Computed values

Calculations on alpha-NaFeO2-type potassium bismuth sulfide with DFT-r2SCAN yield a unit-cell volume (hexagonal axes) of 327.5 Å³ and a number of atoms in the cell of 12.
With rev-vdW-DF2, we obtain for Tb2(CN2)3 [C2/m] a unit cell volume of 282.0 Å³ and a number of formula units Z of 2.
Calculations on triclinic CuSeO4·H2O [P-1, #2] with DFT-r2SCAN yield a cell volume V of 193.1 Å³, a number of formula units Z of 2 and a volume per atom of 10.73 Å³.
Calculations on trigonal RhFe2 [P-3m1, #164] with DFT-r2SCAN yield a unit cell volume (6 atoms) of 77.28 Å³ and a volume per atom of 12.88 Å³.
With SevenNet-0 (machine-learned potential), we obtain for orthorhombic PbAg3Ba [Fmm2, #42] (remark: doubtful: it relaxed to a cell whose proportions differ from the given one's by over 8%) a unit cell volume (20 atoms) of 556.3 Å³.
With DFT-r2SCAN, we obtain for orthorhombic Tm2BaTe4 [Pnma, #62] a cell volume of 977.2 Å³ and a number of formula units Z of 4.
With DFT-r2SCAN, we obtain for monoclinic WHgZnO4 [Cc, #9] a volume of the conventional unit cell (Z = 4) of 416.4 Å³ and a volume per atom of 14.87 Å³.
With DFT-HSE06, we obtain for tetragonal Sr2As [I4/mmm, #139] a unit-cell volume of 399.5 Å³ and a number of atoms in the cell of 12.
Calculations on CsTl2NbTe4 [I-42m] with DFT-r2SCAN yield a cell volume of 651.9 Å³ and a number of atoms in the cell of 16.
Calculations on cubic SnNiIn [F-43m, #216] with TM yield a unit cell volume of 229.3 Å³ and a number of formula units Z of 4.
Calculations on In2SbGaAlAs5 [Cm] with DFT (LDA) yield a unit-cell volume (20 atoms) of 517.4 Å³.
Calculations on alpha-tin with GFN1-xTB (tight binding) yield a conventional cell volume of 275.5 Å³, a number of atoms in the cell of 8 and a volume per atom of 34.44 Å³.
Calculations on Li8Se3O [Pm-3m] with DFT-PBE yield a unit-cell volume (Z = 1) of 184.3 Å³ and a volume per atom of 15.36 Å³.
Calculations on Au4H4Se3S [Cm] with rVV10 yield a unit cell volume of 496.1 Å³ and a number of atoms in the cell of 24.
Calculations on cubic Cu4PdCa [F-43m, #216] with PET-OMAD-S (machine-learned potential) yield a cell volume V (24 atoms) of 338.1 Å³.
With DFT-r2SCAN, we obtain for L21 SnFeRu2 a unit cell volume (Z = 4) of 236.5 Å³ and a volume per atom of 14.78 Å³.
With PET-OMat-S (machine-learned potential), we obtain for orthorhombic CdMgTe2 [Pmn21, #31] a unit cell volume of 283.3 Å³ and a number of formula units Z of 2.
Calculations on SeO2 [R-3] with r2SCAN+rVV10 yield a unit cell volume (hexagonal axes) of 1578 Å³ and a number of atoms in the cell of 108.
Calculations on cuprostibite (dicopper antimonide) with AM05 yield a unit cell volume (6 atoms) of 94.48 Å³ and a volume per atom of 15.75 Å³.
Calculations on ReB2-type ruthenium diboride with DFT-r2SCAN yield a volume of the unit cell (6 atoms) of 53.19 Å³.
Calculations on rhombohedral Sn2NaAs2 [R-3m, #166] with DFT-PBEsol yield a volume of the unit cell (hexagonal axes) of 382.0 Å³, a number of atoms in the cell of 15 and a volume per atom of 25.46 Å³.
With DFT-r2SCAN, we obtain for Ta2WN3 [P-62m] a unit cell volume (6 atoms) of 67.20 Å³ and a volume per atom of 11.20 Å³.
With r2SCAN+rVV10, we obtain for Ga3AsS3 [Cc] a volume of the unit cell of 619.4 Å³ and a number of formula units Z of 4.
With AM05, we obtain for anatase-type stannic oxide [I41/amd, #141] a unit-cell volume of 166.1 Å³, a number of formula units Z of 4 and a volume per atom of 13.84 Å³.
With vdW-DF3-opt2, we obtain for rhombohedral dicalcium nitride (Ca2N) [R-3m, #166] a volume of the unit cell (hexagonal axes, Z = 3) of 208.4 Å³.
With PW91, we obtain for TiWCN [R3m] a cell volume (hexagonal axes, 12 atoms) of 123.0 Å³.
Calculations on triclinic C18H20N2NiO4 [P-1, #2] with r2SCAN+rVV10 yield a unit cell volume of 387.9 Å³ and a number of formula units Z of 1.
Calculations on triclinic Pb15Zr16O48Te [P1, #1] with DFT-r2SCAN yield a unit-cell volume (80 atoms) of 1164 Å³.
With DFT-r2SCAN, we obtain for Hf4AuC2As [P-6m2] a conventional cell volume of 128.8 Å³, a number of formula units Z of 1 and a volume per atom of 16.10 Å³.
Calculations on trigonal Ti4S2Se5Te [P3m1, #156] with r2SCAN+rVV10 yield a unit cell volume of 263.8 Å³ and a number of atoms in the cell of 12.
With MACE-MPA-0 (machine-learned potential), we obtain for rock-salt lanthanum nitride a unit cell volume of 149.0 Å³ and a number of atoms in the cell of 8.
With DFT-HSE06, we obtain for monoclinic PbSiC [Cm, #8] a unit cell volume of 270.1 Å³ and a number of atoms in the cell of 12.